Within PBE, Mg3TeO6 (space group R3, rhombohedral) is found to have a unit-cell volume (hexagonal axes, 30 atoms) of 329.7 Å³.